Calculated properties

Formula  Symmetry  Method  Result
monoclinic C₃ClN  #11  HSE06+D3  volume of the unit cell 189.5 Å³; number of formula units Z 2
GeF3  P-1  r²SCAN  volume of the unit cell 214.7 Å³; number of atoms in the cell 16
AuGaTe2  I-42d  PBEsol+D3  volume of the unit cell (16 atoms) 472.7 Å³
orthorhombic KTa₅O₁₃  #57  r²SCAN  volume of the unit cell (Z = 4) 1024 Å³
Cu3AgSn2S4Se2  P1  PET-OMAD-S (machine-learned potential)  volume of the unit cell 257.6 Å³; number of formula units Z 1
cubic tungsten trioxide  -  PBE  volume of the unit cell 55.80 Å³; number of formula units Z 1
A15 Nb₃Pt  #223  PET-OMat-S (machine-learned potential)  volume of the unit cell (Z = 2) 140.6 Å³
Ba3Sr  Cmcm  PBEsol  volume of the unit cell (16 atoms) 900.7 Å³
triclinic Bi₂CrS₄  #2  r2SCAN+rVV10  volume of the unit cell 1558 Å³; number of formula units Z 10
tetragonal RuNi₂Si₆  #139  PET-OMat-S (machine-learned potential)  volume of the unit cell (18 atoms) 250.9 Å³; volume per atom 13.94 Å³
tetragonal rubidium peroxide (Rb₂O₂)  #136  r²SCAN  volume of the unit cell (8 atoms) 215.6 Å³
monoclinic TiSn₃SSe₇  #6  rev-vdW-DF2  volume of the unit cell (Z = 1) 296.8 Å³; volume per atom 24.73 Å³